Calculated properties

| Formula | Symmetry | Functional | Remark | Result |
|---|---|---|---|---|
| sudburyite (palladium antimonide) | P6_3/mmc, hexagonal | MACE-MPA-0 (machine-learned potential) | - | cell volume (4 atoms) 84.59 Å³ |
| Ge5C3 | P-43m | DFT-PBE | - | cell volume (8 atoms) 118.9 Å³ |
| corundum-type vanadium sesquioxide | - | DFT-PBE | - | cell volume V (hexagonal axes) 296.9 Å³; number of atoms in the cell 30 |
| GaAlIn2NAs3 | Pmm2, orthorhombic | DFT-HSE06 | - | unit cell volume (Z = 1) 175.7 Å³; volume per atom 21.96 Å³ |
| Ga5As3Te3 | Pc, monoclinic | DFT-r2SCAN | - | unit cell volume (22 atoms) 585.2 Å³ |
| Sn2GeTe3Se | Cm | PET-OMAD-S (machine-learned potential) | - | conventional cell volume 404.5 Å³; number of formula units Z 2 |
| Li2MnPd3 | R-3m | DFT-r2SCAN | - | unit cell volume (hexagonal axes, Z = 3) 257.8 Å³ |
| In2AlAs3 | P3m1, trigonal | DFT-PBE | - | conventional cell volume (Z = 1) 164.0 Å³ |
| Ti2Nb2SeS | Imma, orthorhombic | r²SCAN+D3(BJ) | - | conventional cell volume 420.4 Å³; number of formula units Z 4; volume per atom 17.52 Å³ |
| HoMn3N3 | Cm, monoclinic | DFT-r2SCAN | - | unit cell volume 173.3 Å³; number of formula units Z 2; volume per atom 12.38 Å³ |
| MnCdV2O7 | C2 | DFT-r2SCAN | not the ground state | unit cell volume (Z = 2) 290.8 Å³ |
| Ti2TaIr | P42/mmc | DFT-r2SCAN | - | cell volume V (Z = 2) 128.9 Å³; volume per atom 16.11 Å³ |
| Si13C | I-4m2 | DFT-PBEsol | - | conventional cell volume 515.8 Å³; number of formula units Z 2 |
| Re2C | P6_3/mmc, hexagonal | DFT-r2SCAN | - | conventional cell volume (Z = 2) 69.00 Å³; volume per atom 11.50 Å³ |
| Cr2SiO4 (chromium(II) orthosilicate) | Fddd, orthorhombic | r²SCAN+rVV10 | - | conventional cell volume 599.8 Å³; number of formula units Z 8 |
| Hf3TiO8 | P-4m2 | MACE-MPA-0 (machine-learned potential) | - | unit cell volume (12 atoms) 132.0 Å³ |